First-principles data

[PBE] antiperovskite ZnCNi₃: unit cell volume (Z = 1) = 53.66 Å³, volume per atom = 10.73 Å³
[r²SCAN] Bi₂ZnCaBa [Cmc2₁]: unit cell volume (Z = 4) = 667.2 Å³
[SevenNet-l3i5 (machine-learned potential)] LuLaO₃ [P6̄m2]: unit cell volume = 99.28 Å³, number of atoms in the cell = 5, volume per atom = 19.86 Å³
[rev-vdW-DF2] Pd2Se3S [Pc]: unit cell volume = 247.4 Å³, number of formula units Z = 2, volume per atom = 20.62 Å³
[PBEsol] TiZr2N [Immm]: unit cell volume = 131.4 Å³, number of formula units Z = 2
[r2SCAN+U] ZrFeF₆ [P1̄]: unit cell volume (Z = 1) = 124.5 Å³
[AM05] Hf3ZrN [Pm-3m]: unit cell volume = 89.17 Å³, number of atoms in the cell = 5
[MACE-MPA-0 (machine-learned potential)] AlWTa [Fmm2]: unit cell volume (36 atoms) = 583.2 Å³